Calculated properties

Task: estimate the rVV10 result for Hf3S4Se2 in P-3m1.
Answer: unit cell volume (Z = 1) 213.4 Å³

Q: What does r2SCAN give for Sc3K3PoSe5 in P2_1/m?
A: The unit cell volume (24 atoms) is 659.0 Å³ and the volume per atom is 27.46 Å³.

Task: estimate the MACE-MPA-0 (machine-learned potential) result for Y2Cu3Ga in Cm.
Answer: unit cell volume 224.3 Å³, number of atoms in the cell 12 and volume per atom 18.69 Å³

Task: estimate the r2SCAN result for PbTaZr2LuC3 in R-3m.
Answer: unit cell volume (hexagonal axes) 744.5 Å³ and number of atoms in the cell 48

Task: estimate the r2SCAN result for ZnNi2Y2 in Immm.
Answer: unit cell volume 182.8 Å³ and number of atoms in the cell 10

Q: What does r2SCAN give for Ruddlesden-Popper CoSr2O4?
A: The unit cell volume (14 atoms) is 177.5 Å³.

Task: estimate the r2SCAN+rVV10 result for Li4RbCsAsP in Pmm2.
Answer: unit cell volume 198.0 Å³ and number of formula units Z 1

Q: What does PBEsol+D3(BJ) give for delafossite AgAlO2 in R-3m?
A: The unit cell volume (hexagonal axes) is 128.7 Å³ and the number of atoms in the cell is 12.

Q: What does r2SCAN give for MoTa3S6 in P6_322?
A: The unit cell volume is 354.4 Å³ and the number of formula units Z is 2.

Task: estimate the r2SCAN+rVV10 result for LaI4 in P-1.
Answer: unit cell volume (Z = 2) 429.1 Å³ and volume per atom 42.91 Å³

Task: estimate the LDA result for SnCdCu2O4 in P-3m1.
Answer: unit cell volume 96.66 Å³, number of formula units Z 1 and volume per atom 12.08 Å³

Task: estimate the MACE-MPA-0 (machine-learned potential) result for Al2Co5Fe in I4/mmm.
Answer: unit cell volume (16 atoms) 185.6 Å³ and volume per atom 11.60 Å³

Task: estimate the r2SCAN+rVV10 result for NaCl-type thorium monoantimonide.
Answer: unit cell volume 256.1 Å³ and number of atoms in the cell 8

Q: What does PET-OMAD-S (machine-learned potential) give for K6Cl5I in Cmmm?
A: The unit cell volume (24 atoms) is 788.1 Å³.

Task: estimate the r2SCAN+rVV10 result for Ga2TeF4 in Pc.
Answer: unit cell volume 1147 Å³, number of formula units Z 10 and volume per atom 16.38 Å³

Q: What does PET-OMat-S (machine-learned potential) give for Pb3In3Na2 in Pmmm?
A: The unit cell volume (8 atoms) is 226.6 Å³.

Task: estimate the r2SCAN+rVV10 result for AlK2RbAs2 in Ibam.
Answer: unit cell volume 767.5 Å³, number of formula units Z 4 and volume per atom 31.98 Å³

Q: What does r2SCAN+rVV10 give for Zn3(AsO4)2 (zinc arsenate) in P2_1/c?
A: The unit cell volume is 337.7 Å³ and the number of atoms in the cell is 26.

Q: What does LDA give for GeH2F2 in C2/m (remark: doubtful: it relaxed to a cell whose proportions differ from the given one's by over 8%)?
A: The unit cell volume (Z = 2) is 118.5 Å³.

Task: estimate the r2SCAN result for WCa2PN5 in P4/nmm.
Answer: unit cell volume 227.2 Å³ and number of formula units Z 2

Task: estimate the r2SCAN+rVV10 result for Ag2SrGeSe4 in I222.
Answer: unit cell volume (Z = 2) 401.8 Å³ and volume per atom 25.11 Å³

Task: estimate the PBEsol result for HgAgAsO4 in I-4.
Answer: unit cell volume (Z = 2) 234.9 Å³

Task: estimate the r2SCAN+rVV10 result for C15H9F5N2O3 in P-1.
Answer: unit cell volume 682.7 Å³ and number of atoms in the cell 68

Task: estimate the PET-MAD-S 1.6+D3(BJ) (machine-learned potential) result for luzonite-type Ga3InP4.
Answer: unit cell volume 169.9 Å³ and number of formula units Z 1